Calculated properties

r2SCAN meta-GGA predicts that Fe6Co5NiPt2 [Amm2] has a cell volume of 336.9 Å³ and a number of atoms in the cell of 28. r2SCAN meta-GGA gives Ca2MoWO8 [P2/c] a unit cell volume (24 atoms) of 313.3 Å³.